DFT results

| Compound | Space group | Case | Theory | Frequency at which the normalised accumulated lattice thermal conductivity reaches 50% [cm^-1] | Frequency at which the normalised accumulated lattice thermal conductivity reaches 90% [cm^-1] |
|---|---|---|---|---|---|
| layered hexagonal MoMgN2 | - | T/K = 300 | DFT-r2SCAN | 168 | 273 |
| MgGa2Te2Se2 | P1 | at 300 K | r2SCAN+rVV10 | 33 | 75 |
| potassium nickel(IV) periodate | P312, No. 149 | T/K = 600 | DFT-r2SCAN | 86 | 318 |
| Mg6SiO8 | Fm-3m, No. 225 | T/K = 600 | DFT-r2SCAN | 136 | 378 |
| TiZnY2O6 | R3, No. 146 | T/K = 600 | DFT-r2SCAN | 62 | 161 |
| PdK2S2 | Immm, No. 71 | T/K = 600 | DFT-r2SCAN | 64 | 138 |
| WCa2SrO6 | R3, No. 146 | T/K = 600 | DFT-r2SCAN | 53 | 133 |
| W2NiLi2O8 | P-1, No. 2 | T/K = 300 | r2SCAN+U | 67 | 264 |
| FeGaF6 | R-3 | at 300 K | r2SCAN+U | 79 | 232 |
| monoclinic calcium gallate | - | T/K = 300 | DFT-r2SCAN | 43 | 187 |
| Ga2Cs3F9 | P63/mmc, No. 194 | T/K = 300 | DFT-r2SCAN | 36 | 246 |
| L12 Rh3Ta | - | T/K = 600 | DFT-r2SCAN | 117 | 183 |
| ordered Mg0.5Zn0.5Te0.5Se0.5 | R3m, No. 160 | T/K = 300 | r2SCAN+rVV10 | 39 | 89 |
| MoCrSr4O8 | C2/m, No. 12 | T/K = 300 | r2SCAN+U | 70 | 338 |
| chromium(III) sulfide | P21/m, No. 11 | T/K = 600 | DFT-r2SCAN | 77 | 159 |
| GeSiTe3 | P-31m, No. 162 | T/K = 300 | r2SCAN+rVV10 | 34 | 73 |
| FeZnSi2O6 | C2/c, No. 15 | T/K = 300 | r2SCAN+U | 71 | 272 |
| InHfSbO6 | P-31c | at 300 K | DFT-r2SCAN | 56 | 182 |
| Mg4NiO5 | C2/m | at 600 K | r2SCAN+U | 118 | 377 |
| Hf2N2S | P-3m1 | at 300 K | DFT-r2SCAN | 83 | 203 |
| Ga2MnBa4S6F4 | Cmce, No. 64 | T/K = 300 | DFT-r2SCAN | 36 | 109 |
| ordered Ba0.5Sr0.5AgP | P-3m1, No. 164 | T/K = 600 | r2SCAN+rVV10 | 55 | 112 |
| Be2Zn2K2Si3O11 | Imma, No. 74 | T/K = 300 | DFT-r2SCAN | 54 | 278 |